When CsScSe2 (space group P63/mmc) is calculated with r²SCAN+rVV10, the cell volume V (8 atoms) is 229.3 Å³. We ran PBE on Ga2PAs (space group C2/m) and found that its cell volume (16 atoms) is 359.8 Å³. When sodium bismuthate (NaBiO3) (space group R3c) is calculated with PBEsol, the cell volume V (hexagonal axes) is 398.9 Å³, the number of formula units Z is 6 and the volume per atom is 13.30 Å³. When double perovskite La2FeCoO6 (space group R-3) is calculated with HSE06, the unit cell volume (hexagonal axes) is 342.2 Å³, the number of formula units Z is 3 and the volume per atom is 11.41 Å³. We ran r²SCAN+D3(BJ) on SrBi2O4 (space group R-3m) and found that its volume of the unit cell (hexagonal axes, 21 atoms) is 402.3 Å³. We ran SevenNet-l3i5 (machine-learned potential) on Fe3Sb (space group Pm-3m) and found that its conventional cell volume (4 atoms) is 54.54 Å³. When SrBi2ZrO6 (space group R-3) is calculated with r²SCAN, the cell volume V (hexagonal axes) is 491.1 Å³ and the number of atoms in the cell is 30. We ran PET-OMat-S (machine-learned potential) on WMoIrAg (space group Pmm2) and found that its cell volume is 62.46 Å³ and its number of atoms in the cell is 4. When MgSn2O5 (space group Cmcm) is calculated with SevenNet-l3i5 (machine-learned potential), the conventional cell volume (Z = 4) is 433.1 Å³. We ran PET-OMAD-S (machine-learned potential) on GeTiO4 (space group Cmmm) and found that its unit cell volume is 118.7 Å³ and its number of atoms in the cell is 12. We ran r²SCAN on LiCuMg11Zn15Te27 (space group R3m) and found that its cell volume V (hexagonal axes, 165 atoms) is 4957 Å³ and its volume per atom is 30.04 Å³. We ran r²SCAN on CaMn2OsO6 (space group P1) and found that its unit cell volume (Z = 1) is 115.3 Å³. We ran r²SCAN on Li2La2Rh4B (space group I4/mmm) and found that its unit cell volume is 297.9 Å³ and its number of formula units Z is 2. We ran rVV10 on C2H6I5SeTa (space group Cmc21) and found that its volume of the conventional unit cell (Z = 4) is 1460 Å³. When BiSc8S4 (space group I4/m) is calculated with r²SCAN+rVV10, the unit cell volume is 537.2 Å³ and the number of atoms in the cell is 26. We ran PET-OMat-S+D3(BJ) (machine-learned potential) on SrMoS4 (space group I41/amd) and found that its unit cell volume is 672.4 Å³, its number of formula units Z is 4 and its volume per atom is 28.02 Å³. We ran r²SCAN+rVV10 on La3Sb2N (space group Pnma) and found that its cell volume V (24 atoms) is 730.8 Å³. We ran r²SCAN on Rh2In2Ga (space group P4/mbm) and found that its cell volume V is 174.3 Å³ and its number of atoms in the cell is 10. We ran HSE06 on In3Se2S2 (space group C2/m) and found that its conventional cell volume is 335.7 Å³, its number of atoms in the cell is 14 and its volume per atom is 23.98 Å³. We ran r²SCAN on La4NiRh2 (space group Fdd2) and found that its unit-cell volume is 1581 Å³ and its number of formula units Z is 8. When Cs2CdGe3S8 (space group P212121) is calculated with revTPSS, the unit cell volume (Z = 4) is 1751 Å³ and the volume per atom is 31.26 Å³. When Pb5Cl2Br8 (space group P4/n) is calculated with PBE, the volume of the conventional unit cell is 961.7 Å³, the number of atoms in the cell is 30 and the volume per atom is 32.06 Å³. When Li4Cl3Br (space group R-3m) is calculated with PBE, the unit cell volume (hexagonal axes) is 434.0 Å³ and the number of formula units Z is 3. When WHf3O8 (space group C222) is calculated with MACE-MPA-0 (machine-learned potential), the volume of the conventional unit cell (Z = 2) is 341.0 Å³. We ran PET-OMat-S (machine-learned potential) on CaMgGe2Si2 (space group R3m) and found that its unit cell volume (hexagonal axes, 18 atoms) is 390.3 Å³ and its volume per atom is 21.68 Å³. We ran MACE-MPA-0 (machine-learned potential) on HfCo2Ga5 (space group I4/mmm) and found that its cell volume V is 234.5 Å³ and its number of formula units Z is 2. When K2MgI4 (space group I4/mmm) is calculated with PBEsol, the cell volume (14 atoms) is 572.8 Å³. When Sr2HfS4 (space group I4/mmm) is calculated with MACE-MPA-0 (machine-learned potential), the volume of the unit cell (Z = 2) is 360.9 Å³ and the volume per atom is 25.78 Å³. We ran r²SCAN on Pb4C3Ge (space group P-4m2) and found that its cell volume V (Z = 1) is 174.6 Å³ and its volume per atom is 21.82 Å³. When CoCu2Be8Al (space group R3m) is calculated with r²SCAN, the cell volume V (hexagonal axes) is 317.9 Å³ and the number of formula units Z is 3. When LuPd2Au (space group I4/mmm) is calculated with r²SCAN, the unit cell volume (Z = 4) is 276.8 Å³. We ran r²SCAN+rVV10 on W3MoSe2Te6 (space group P3m1) and found that its unit-cell volume is 291.9 Å³ and its number of atoms in the cell is 12.